{"formula": "Ti₂W₃Cu", "sg": "C2", "xc": "r2SCAN", "cell volume V [Å³]": 185.6, "number of atoms in the cell": 12, "volume per atom [Å³]": 15.46}
{"formula": "W₅Nb₃", "sg": "P4̄m2", "xc": "r²SCAN+SOC", "cell volume (Z = 1) [Å³]": 135.7, "volume per atom [Å³]": 16.96}
{"formula": "SrCu₃O₄", "sg": "Cmmm", "xc": "r²SCAN+rVV10", "unit cell volume (16 atoms) [Å³]": 208.3}
{"formula": "Si₃(BO₃)₄", "sg": "I4̄3d", "xc": "HSE06", "conventional cell volume (Z = 4) [Å³]": 1081}
{"formula": "Cs2Li3Br5", "sg": "C2/m", "xc": "PBEsol", "cell volume (20 atoms) [Å³]": 603.0}
{"formula": "Li₆LuSb₃", "sg": "R3̄m", "xc": "r²SCAN+rVV10", "cell volume (hexagonal axes) [Å³]": 573.9, "number of formula units Z": 3, "volume per atom [Å³]": 19.13}
{"formula": "SrPbGeO₅", "sg": "C2/c", "xc": "r2SCAN", "unit-cell volume [Å³]": 460.2, "number of atoms in the cell": 32}
{"formula": "TlPbTe2Cl2", "sg": "P-1", "xc": "r²SCAN+rVV10", "volume of the conventional unit cell [Å³]": 364.1, "number of formula units Z": 2}